Simulation summary

Cd1 In1 Li1 Se3 in P1 was studied in r2SCAN+D4, where its unit cell volume (6 atoms) equals 160.4 Å³.
Within r2SCAN+U+rVV10, WCl4 in C2 is found to have a unit cell volume of 471.6 Å³, a number of atoms in the cell of 20 and a volume per atom of 23.58 Å³.